Task: estimate the DFT-r2SCAN result for Cu6Fe2GeS8 [P-4m2] (remark: not the ground state).
Answer: density of states within about 0.4 eV of the Fermi level 0.413 states/eV per atom, spin polarisation near the Fermi level 24.55 % and largest spin moment on one atom 3.261 μB

Task: estimate the r²SCAN with HSE06 band edges result for Ho_K in K3(CO3)F [R-3c] (growth conditions giving the lowest defect formation energy).
Answer: formation energy with Fermi level at valence band top (charge +2) -3.83 eV and formation energy with Fermi level at valence band top (charge 0) 4.43 eV

Q: What does DFT-r2SCAN give for the hafnium zirconium oxide HfZrO4 [P-4m2]?
A: The band gap's slope at 300 K (by vibrations at a fixed lattice) is -0.45 meV/K, the band gap's zero point shift (by vibrations at a fixed lattice) is -435 meV and the band gap's shift at 300 K (by vibrations at a fixed lattice) is -498 meV.

Task: estimate the HSE06+SOC result for La2N2S [C2/c].
Answer: undoped Seebeck coefficient with scattering by density of states (600 K) -503 μV/K and undoped Seebeck coefficient with scattering by density of states (900 K) -123 μV/K

Task: estimate the DFT-r2SCAN result for Sr2Ni2Au intermetallic [Immm].
Answer: mean Bader basin volume (Sr) 19.3 Å³, mean Bader basin volume (Ni) 20.4 Å³ and mean Bader basin volume (Au) 29.3 Å³

Q: What does DFT-r2SCAN give for the lanthanum scandium nitride LaSc2N3 [Immm]?
A: The density is 5.27 g/cm³, the energy above competing phases is 152 meV/atom and the cohesive energy is 6.20 eV/atom.

Q: What does DFT-HSE06 give for the hafnium zirconium selenide HfZr3Se8 [R-3m]?
A: The electronic permittivity is 8.87, the refractive index is 2.98, the birefringence is 0.989, the reflectance below the gap is 0.247 and the electronic polarisability is 54.4 Å³ per formula unit.

Task: estimate the r²SCAN+rVV10 result for Tl3ZrBr6 [P21/c].
Answer: field gradient Vzz (Zr) 9.96 ×10²¹ V/m², field gradient's asymmetry (Zr) 0.35, quadrupole coupling size (Zr) 42.4 MHz and highest NQR line (Zr) 12.4 MHz

Q: What does r²SCAN+rVV10 with HSE06 band edges give for S_Se in AgInP2Se6 [P-31c] (growth conditions giving the lowest defect formation energy)?
A: The formation energy with Fermi level in mid gap is 0.04 eV.

Q: What does r²SCAN+rVV10 give for GeAs [R3m]?
A: The interband ε2 (3 eV) is 19 and the interband ε2 (5 eV) is 12.

Q: What does r²SCAN+rVV10 give for HfTe2S6 [C2/m]?
A: The electron mass within layers is 0.29 m_e, the electron density of states mass is 1.0 m_e, the effective density of conduction states at 300 K is 2.6e+19 per cm³, the distance to the next conduction band is 0.21 eV, the hole mass is 0.48 m_e and the hole mass within layers is 0.34 m_e.

Task: estimate the r²SCAN+SOC result for holes in the valence band of aluminum bismuth antimonide Al2BiSb [I-42d] (remark: The undoped crystal's own electrons and holes change the coefficient by 10 μV/K or more up to 10¹⁸ per cm³ at 900 K, and the second set's often at heavier doping and lower temperature too. Those values hang on the gap, and on giving electrons and holes the same relaxation time. r2SCAN usually makes a gap too narrow. HSE06 gives these bands a gap of 0.86 eV).
Answer: Seebeck coefficient at 600 K (doping 1e+18 per cm³) 506 μV/K, Seebeck coefficient at 600 K (doping 1e+19 per cm³) 311 μV/K and Seebeck coefficient at 600 K (doping 1e+20 per cm³) 137 μV/K

Q: What does DFT-r2SCAN give for Bi2Mn2O3Se2 [I4/mmm]?
A: The bulk modulus is 86 GPa.

Q: What does DFT-r2SCAN give for Y4Pd intermetallic [I-42d]?
A: The electrons outside the atoms per formula unit is 0.14.

Task: estimate the DFT-r2SCAN result for a sheet of In2SeS.
Answer: electron effective mass 0.23 electron masses

Q: What does r²SCAN+rVV10 give for the rubidium praseodymium telluride RbPrTe4 [P4/nbm]?
A: The hole mass (in the ab plane) is 0.27 m_e and the hole mass (along c) is 27 m_e.

Task: estimate the HSE06+SOC result for holes in the valence band of cesium zirconium chloride Cs2ZrCl6 [Fm-3m].
Answer: highest power factor over relaxation time (300 K) 26 ×10¹⁰ W/(m K² s), highest power factor over relaxation time (600 K) 41 ×10¹⁰ W/(m K² s) and highest power factor over relaxation time (900 K) 46 ×10¹⁰ W/(m K² s)

Q: What does DFT-r2SCAN give for the silver indium antimonide Ag3InSb2 [Cmcm]?
A: The volume is 24 Å³ per atom.

Q: What does r²SCAN with HSE06 band edges give for H_i in AgZnPO4 [P2_1]?
A: The transition level above valence band (+1/-1) is 2.94 eV and the transition level below conduction band (+1/-1) is 0.95 eV.

Task: estimate the r²SCAN+rVV10 shifted to the HSE06 gap result for InPS4 [P2_1/c].
Answer: refractive index at long wavelengths 2.30, electronic permittivity 5.28, refractive index at 589 nm 2.40, birefringence at long wavelengths 0.152, birefringence at 589 nm 0.176 and Abbe number 16
In the lab, InPS4 (I-4) shows a refractive index of 2.4253 (at 508.6 nm, in the basal plane).

Task: estimate the DFT-r2SCAN result for Nb7Pd4Pt12Au4 intermetallic [Cm].
Answer: formation energy -0.6 eV per atom

Q: What does optB88-vdW give for Ca2Rh3Co intermetallic [R-3m] (remark: doubtful: it includes the strain energy of another functional's geometry)?
A: The formation energy is -0.4 eV per atom.

Task: estimate the LAK result for the nickel boride Ni3B [Pnma].
Answer: formation energy -0.1 eV per atom
In experiments on it, the formation enthalpy is -88.9 kJ/mol (orthorhombic, 298 K).

Task: estimate the r²SCAN+rVV10 with dielectric-dependent hybrid r²SCAN band edges result for the CuInSe2 (110)/GaAs (110) interface (remark: this method missed its lab check).
Answer: conduction offset (film less substrate) -0.76 eV

Task: estimate the DFT-r2SCAN result for MgRuRhSn intermetallic [F-43m] (remark: metallic, and in good metals electrons carry most of the heat).
Answer: bulk over shear modulus 1.76, longitudinal sound speed 5.70 km/s, transverse sound speed 3.25 km/s, mean sound speed 3.61 km/s, Debye temperature 431 K and minimum lattice thermal conductivity 1.1 W/(m K)

Q: What does DFT-r2SCAN give for La2Ta2O7Cl2 [P4_2/m]?
A: The volume is 16 Å³ per atom.

Task: estimate the rVV10 result for C2H4N2Se2 [P2_1/c] (at a pressure of 1 GPa).
Answer: volume 13 Å³ per atom

Q: What does DFT-r2SCAN give for the V_O–V_Ge pair in rutile GeO2 (remark: v_Ge–v_O can rearrange into a lower defect)?
A: The lowest energy found relative to the nearest pair (charge -2, 3.35 Å apart) is 2.12 eV, the lowest energy found relative to the nearest pair (charge -2, 3.45 Å apart) is 1.93 eV, the lowest energy found relative to the nearest pair (charge -2, 3.93 Å apart) is 2.36 eV, the lowest energy found relative to the nearest pair (charge -2, 4.33 Å apart) is 1.44 eV and the lowest energy found relative to the nearest pair (charge -2, 4.41 Å apart) is 1.92 eV.

Q: What does DFT-HSE06 give for NbIrPb intermetallic [F-43m] (at the lattice parameters of NbIrSn)?
A: The computed band gap is 1.4 eV.

Task: estimate the r²SCAN+rVV10 result for amorphous 75Al2O3-25Sc2O3 (mol%) (remark: a learned potential made the glass).
Answer: mean Born charge (Al) 2.80 e, mean Born charge (O) -1.99 e and mean Born charge (Sc) 3.52 e

Q: What does DFT-HSE06 give for a (100) slab of hafnium tantalum nitride Hf4TaN4 [I4/m] (14.0 Å thin film)?
A: The work function is 2.7 eV.

Q: What does DFT-r2SCAN give for HfNi2Rh intermetallic [P4/mmm]?
A: The formation energy is -0.6 eV per atom.